According to r2SCAN, Au5Ag [Cmmm] has a volume per atom of 17.5 Å³/atom.

According to vdW-DF3-opt1, WPtAu [P4/nmm] has a volume per atom of 16.1 Å³/atom.

According to BLYP, MgHgCd2Se4 [I-4] (1 + 1 superlattice) has a volume per atom of 30.3 Å³/atom.

At the r²SCAN+U level, Li3NiFeSc3O8 [R-3m] shows a volume per atom of 9.9 Å³/atom.

At the r2SCAN level, Mg5B2 [Pmmm] shows a volume per atom of 16.7 Å³/atom.

At the PET-OMAD-S (machine-learned potential) level, Cs2TlScCl6 [P4/mmm] shows a volume per atom of 32.2 Å³/atom.

According to r2SCAN, Sc3Ge5 [Fdd2] has a volume per atom of 18.7 Å³/atom.

At the r2SCAN level, KSrMnRuO6 [F-43m] shows a volume per atom of 11.3 Å³/atom.

According to SevenNet-0 (machine-learned potential), Ca3LaFe4C4 [I4mm] (under biaxial strain of -1.5% in the (100) plane) has a volume per atom of 16.2 Å³/atom.

According to PBEsol, TiMo3W2PtAl [Pm] has a volume per atom of 15.2 Å³/atom.

At the SevenNet-l3i5 (machine-learned potential) level, BaTiP2O8 [P-3] shows a volume per atom of 14.2 Å³/atom.

At the SevenNet-l3i5 (machine-learned potential) level, La2TiZnTa2O2 [P-4m2] shows a volume per atom of 22.5 Å³/atom.

According to vdW-DF3-opt2, CdZnGe2As4 [I-4] has a volume per atom of 24.3 Å³/atom.

According to r2SCAN, CaMg8B12O3 [P3m1] has a volume per atom of 9.9 Å³/atom.

According to r²SCAN+rVV10, TaLi5Zn4 [P4/mmm] has a volume per atom of 15.0 Å³/atom.

According to r2SCAN, Na4AuSn [Fmmm] has a volume per atom of 25.4 Å³/atom.

According to r2SCAN, RaN2 [C2/c] has a volume per atom of 20.2 Å³/atom.

According to HISS, SrCa2Ga2As4 [C2/m] has a volume per atom of 26.6 Å³/atom.

According to r²SCAN+U, miguelromeroite (Mn5(HAsO4)2(AsO4)2·4H2O) has a volume per atom of 10.5 Å³/atom.

According to r²SCAN+rVV10, C16H8BrClF3NO [P-1] has a volume per atom of 11.3 Å³/atom.

At the r²SCAN+rVV10 level, C12H12BN8O4PbRe [P-1] shows a volume per atom of 10.9 Å³/atom.

According to r²SCAN+U, Ag2FeF5 [Immm] has a volume per atom of 13.8 Å³/atom.

According to HISS, NbPt [P2/m] has a volume per atom of 15.9 Å³/atom.

According to LDA, CaCd2Zn2Te5 [Imm2] has a volume per atom of 32.3 Å³/atom.